Computed values

When Nb3Pd [Pm-3n] is calculated with LDA, the unit cell volume (8 atoms) is 131.5 Å³.